Simulation summary

When Ti₅Cr₇ [P-3m1] is calculated with r2SCAN, the theoretical electronic band gap is 0.0 eV.
When SrLa₂Rh [P6₃/mmc] is calculated with r2SCAN, the theoretical electronic band gap is 0.0 eV.